[r2SCAN] YMgRh2 (P4/mmm): 4d orbital population per Y atom (occupied states) = 2.2, centre of gravity of the occupied Y 4d states with respect to the Fermi energy = -2.56 eV, 4d orbital population per Rh atom (occupied states) = 8.6, centre of gravity of the occupied Rh 4d states with respect to the Fermi energy = -2.02 eV
[r2SCAN] Mn₃RhP₂ (Pmc2₁): 3d orbital population per Mn atom (occupied states) = 5.7, centre of gravity of the occupied Mn 3d states with respect to the Fermi energy = -2.99 eV, 4d orbital population per Rh atom (occupied states) = 8.3, centre of gravity of the occupied Rh 4d states with respect to the Fermi energy = -3.42 eV, 3p orbital population per P atom (occupied states) = 4.0, centre of gravity of the occupied P 3p states with respect to the Fermi energy = -5.03 eV
[r2SCAN] Rb2RhO4 (C2/m): 4p orbital population per Rb atom (occupied states) = 6.0, centroid of the occupied Rb 4p PDOS (E_VBM = 0) = -10.37 eV, 4d orbital population per Rh atom (occupied states) = 6.5, centroid of the occupied Rh 4d PDOS (E_VBM = 0) = -5.81 eV, 2p orbital population per O atom (occupied states) = 4.8, centroid of the occupied O 2p PDOS (E_VBM = 0) = -3.53 eV
[r2SCAN] MgSO₄ (I4̄): 3p orbital population per S atom (occupied states) = 1.2, centroid of the occupied S 3p PDOS (E_VBM = 0) = -5.82 eV, 2p orbital population per O atom (occupied states) = 5.0, centroid of the occupied O 2p PDOS (E_VBM = 0) = -2.46 eV
[r2SCAN] Mg₁₂AgIn₃ (P4/mmm): 4d orbital population per Ag atom (occupied states) = 9.9, centre of gravity of the occupied Ag 4d states with respect to the Fermi energy = -5.23 eV, 5s orbital population per In atom (occupied states) = 1.7, centre of gravity of the occupied In 5s states with respect to the Fermi energy = -5.60 eV, 5p orbital population per In atom (occupied states) = 3.6, centre of gravity of the occupied In 5p states with respect to the Fermi energy = -2.50 eV
[r2SCAN] Ti₈NbMo₂ (C2/m): 3d orbital population per Ti atom (occupied states) = 2.9, centre of gravity of the occupied Ti 3d states with respect to the Fermi energy = -1.24 eV, 4d orbital population per Nb atom (occupied states) = 4.6, centre of gravity of the occupied Nb 4d states with respect to the Fermi energy = -1.45 eV, 4d orbital population per Mo atom (occupied states) = 5.6, centre of gravity of the occupied Mo 4d states with respect to the Fermi energy = -1.71 eV
[r²SCAN+rVV10] Rb₃SrIn₃I₈ (R3̄m): 4p orbital population per Rb atom (occupied states) = 6.0, centroid of the occupied Rb 4p PDOS (E_VBM = 0) = -10.54 eV, 5s orbital population per In atom (occupied states) = 2.0, centroid of the occupied In 5s PDOS (E_VBM = 0) = -2.51 eV, 5p orbital population per In atom (occupied states) = 0.9, 5p orbital population per I atom (occupied states) = 5.5
[r2SCAN] KCuMnSe₃ (P2₁/m): 3p orbital population per K atom (occupied states) = 6.0, centre of gravity of the occupied K 3p states with respect to the Fermi energy = -14.38 eV, 3d orbital population per Cu atom (occupied states) = 9.7, centre of gravity of the occupied Cu 3d states with respect to the Fermi energy = -2.49 eV, 3d orbital population per Mn atom (occupied states) = 5.3, centre of gravity of the occupied Mn 3d states with respect to the Fermi energy = -3.65 eV
[r2SCAN] La₃Mg₃IrAu₂ (P6̄2m): 5d orbital population per Au atom (occupied states) = 9.6, centre of gravity of the occupied Au 5d states with respect to the Fermi energy = -5.12 eV
[r²SCAN+U] CaNi₂O₄ (I4₁/amd): 3d orbital population per Ni atom (occupied states) = 8.0, centroid of the occupied Ni 3d PDOS (E_VBM = 0) = -3.57 eV, 2p orbital population per O atom (occupied states) = 5.1, centroid of the occupied O 2p PDOS (E_VBM = 0) = -3.09 eV
[r²SCAN+rVV10] Rb₂Cd₂PdBr₈ (C2/m): 4p orbital population per Rb atom (occupied states) = 6.0, centroid of the occupied Rb 4p PDOS (E_VBM = 0) = -9.56 eV, 4d orbital population per Cd atom (occupied states) = 10, centroid of the occupied Cd 4d PDOS (E_VBM = 0) = -7.67 eV, 4d orbital population per Pd atom (occupied states) = 8.9, centroid of the occupied Pd 4d PDOS (E_VBM = 0) = -1.48 eV
[r²SCAN+rVV10] C₁₃H₈AgF₃N₄O₃S₂ (P1̄): 2p orbital population per F atom (occupied states) = 5.1, centroid of the occupied F 2p PDOS (E_VBM = 0) = -6.55 eV